Formula  Symmetry  Case  Theory  Result
Y3Ru2Zn4  C2/m  +1% biaxial strain in the (001) plane  DFT-r2SCAN  longest distance from Y to its first shell of neighbours 3.819 Å; strain normal to the (001) plane -1.046 %
Y2O3  Pbcn  at 10 GPa  DFT-r2SCAN  longest distance from Y to its first shell of neighbours 2.351 Å; change in volume -5.502 %